DFT-LDA run on Pb2ZrTiO6 in I4mm finished: unit cell volume (20 atoms) = 259.5 Å³
r²SCAN run on Fe2IrSi in Immm finished: unit-cell volume = 98.80 Å³, number of atoms in the cell = 8
r2SCAN+rVV10 run on orthorhombic GeS₂ finished: unit cell volume = 1825 Å³, number of formula units Z = 24, volume per atom = 25.35 Å³
MACE-MPA-0 (machine-learned potential) run on hexagonal ScNbN₂I₂ in P6̄m2, #187 (remark: doubtful: it relaxed to a cell whose proportions differ from the given one's by over 8%) finished: volume of the conventional unit cell = 124.9 Å³, number of atoms in the cell = 6, volume per atom = 20.82 Å³
r²SCAN run on tetragonal PmGdV₂O₈ in I4̄m2, #119 finished: cell volume = 336.2 Å³, number of formula units Z = 2
r2SCAN+D3(BJ) run on tetragonal WP₂ in I4/mmm, #139 finished: volume of the conventional unit cell = 80.59 Å³, number of atoms in the cell = 6, volume per atom = 13.43 Å³
r2SCAN+SOC run on V6C3N in R3 finished: unit cell volume (hexagonal axes, Z = 3) = 301.5 Å³
r2SCAN+rVV10 run on L12 LaPd₃ in Pm3̄m, #221 finished: conventional cell volume (4 atoms) = 72.92 Å³, volume per atom = 18.23 Å³
GGA-PBEsol run on monoclinic CoCuTe₄ in P2₁/c, #14 finished: unit cell volume (12 atoms) = 256.0 Å³
HSEsol run on monoclinic SrMg₁₅Te₈S₈ in C2, #5 finished: unit cell volume = 1770 Å³, number of formula units Z = 2, volume per atom = 27.66 Å³
GGA-PBEsol run on monoclinic CaTeO₃ in P2₁/m, #11 finished: unit cell volume (10 atoms) = 151.6 Å³
r²SCAN run on orthorhombic ordered HgS₀.₅Se₀.₅ in Pmn2₁, #31 finished: volume of the unit cell = 221.9 Å³, number of atoms in the cell = 8
rigid-ion Morse (force field) run on tetragonal Sr₂TiSnO₆ in P4/mmm, #123 finished: unit cell volume = 127.8 Å³, number of atoms in the cell = 10
GGA-PBEsol run on UCo2B2 in I4/mmm finished: unit cell volume (Z = 2) = 107.0 Å³
r²SCAN run on hexagonal Sr₂ZnHg₂Al in P6̄m2, #187 finished: volume of the conventional unit cell = 163.8 Å³, number of atoms in the cell = 6
HSE run on CsK2NaAu2As2 in Pm finished: unit cell volume = 246.4 Å³, number of formula units Z = 1
GGA-PBEsol run on tetragonal Ru₄RhPt₃ in P4mm, #99 finished: unit cell volume = 111.9 Å³, number of formula units Z = 1, volume per atom = 13.98 Å³
r²SCAN run on tetragonal Sn₆Ge₂Te₃Se₅ in I4/mmm, #139 finished: unit-cell volume = 890.2 Å³, number of formula units Z = 2, volume per atom = 27.82 Å³
HSE run on tetragonal Ba₂CdWO₆ in I4/m, #87 finished: cell volume V (Z = 2) = 291.0 Å³
r²SCAN run on C15 LaRh₂ finished: cell volume = 447.8 Å³, number of formula units Z = 8
r²SCAN run on monoclinic NiOsSb₄ in P2/m, #10 finished: unit cell volume = 129.9 Å³, number of formula units Z = 1
MACE-MPA-0 (machine-learned potential) run on Pt2In3 in P-3m1 finished: conventional cell volume (5 atoms) = 103.3 Å³
r2SCAN+rVV10 run on monoclinic Na₂PbCl₆ in P2₁/c, #14 finished: cell volume V = 447.7 Å³, number of formula units Z = 2
r²SCAN run on orthorhombic Nb₄MnRu in Pmmn, #59 finished: unit-cell volume (12 atoms) = 192.1 Å³, volume per atom = 16.01 Å³